Calculated properties

monoclinic In2ScTe4Tm (P2/m) / r2SCAN+rVV10 / plasma energy: 0.78 eV / rms Fermi velocity ⟨v_F²⟩^(1/2): 2.89 ×10⁵ m/s / bulk resistivity × electron mean free path: 321 ×10⁻¹⁶ Ω m² / minimum plasma frequency: 0.76 eV / largest principal value of ωp: 0.80 eV / product of resistivity and electron mean free path along the most favourable axis: 271 ×10⁻¹⁶ Ω m²
monoclinic C8H12CdN6O4S2 (P2_1/c) / r2SCAN+rVV10 / shear modulus G: 8.7 GPa / modulus of elasticity in tension: 23.2 GPa / Poisson's ratio: 0.33 / density ρ: 1.88 g/cm3 / bulk modulus under hydrostatic loading: 20.2 GPa / universal elastic anisotropy index: 1.9
orthorhombic C2NiSc4 (Cmcm) / r²SCAN / partial DOS of Sc 3d states at EF per eV and Sc atom: 0.58 / partial DOS of Ni 3d states at EF per eV and Ni atom: 0.36 / partial DOS of C 2p states at EF per eV and C atom: 0.19
hexagonal Ca3S7Sn2 (P6_3) / r2SCAN+rVV10 / average phonon frequency of the Ca atoms: 174 1/cm / average phonon frequency of the Sn atoms: 143 1/cm / average phonon frequency of the S atoms: 226 1/cm
Ca5Al6O14 (Cmc21) / GW (G0W0@r2SCAN) / computed VBM–CBM gap: 7.20 eV
triclinic MnO8P2SrZn (P-1) / r2SCAN+U / dNN(P–O): 1.51 Å / dNN(Zn–O): 1.93 Å / dNN(Mn–O): 2.08 Å / dNN(Sr–O): 2.55 Å
monoclinic Co2La3Sn3 (C2/m) / r²SCAN / ρ × λ (worst axis): 58.7 ×10⁻¹⁶ Ω m²
orthorhombic AsP2Pd3Sr2 (Immm) / r²SCAN / ħω_p (intraband, unscreened): 3.07 eV / minimum unscreened plasma energy over polarizations: 2.05 eV / position of the lowest plasmon resonance: 14.33 eV / fraction of incident sunlight absorbed by an opaque specimen: 54 % / luminous transmittance T_lum for a 10 nm thin film: 44 % / energy width ΔE of the hyperbolic window: 0.00 eV
orthorhombic AsCaP3Pd2 (Imm2), under biaxial strain of +2.4% in the (001) plane / GGA-PBEsol / volume per atom: 20.1 Å³ per atom
rhombohedral InScSe3 (R3m) / rev-vdW-DF2 / B0: 35 GPa
monoclinic CaO6PuRa2 (C2/m) / r2SCAN+U / electron occupation of the 6d subshell per plutonium atom: 1.8 / barycentre of the filled part of the Pu 6d band referenced to the valence band edge Ev: -3.62 eV / electron occupation of the 5f subshell per plutonium atom: 4.7 / barycentre of the filled part of the Pu 5f band referenced to the valence band edge Ev: -2.18 eV / electron occupation of the 2p subshell per oxygen atom: 4.9 / barycentre of the filled part of the O 2p band referenced to the valence band edge Ev: -2.44 eV
Li4Sc3PuSe8 (R-3m) / r²SCAN / m*_DOS (electrons): 5.4 m0 / conduction-band effective DOS at 300 K: 3.2e+20 cm⁻³ / energy separation to the next conduction band of the same spin: 0.00 eV / spin splitting between the conduction band edges: 0.10 eV / hole effective mass: 2.0 m0 / mdh*: 1.4 m0
cubic AlHfIrPd (F-43m) / r²SCAN / abs. cross section per particle volume (small sphere in water, 400–700 nm): 17 μm²/μm³ / abs. cross section per particle volume (small sphere in water, 700–1350 nm): 8.9 μm²/μm³
Zr6FeAl2 (P-62m) / r²SCAN / largest sphere-integrated spin magnetic moment: 1.46 μ_B
CrRh5Ir2 (I4/mmm) / r²SCAN / lightness in the CIE L*a*b* color space: 90 / color coordinate a*: -1 / CIELAB b* (+ yellow, − blue): 3 / C* value in CIELAB color space: 3
tetragonal FeGe3Pr (I4mm) / r²SCAN (remark: metallic, and in good metals electrons carry most of the heat) / B/G: 1.72 / longitudinal acoustic velocity: 4.60 km s⁻¹ / vt: 2.63 km s⁻¹ / average sound speed v_avg: 2.92 km s⁻¹ / Debye temperature: 327 K / amorphous limit of the lattice thermal conductivity: 0.77 W/(m·K)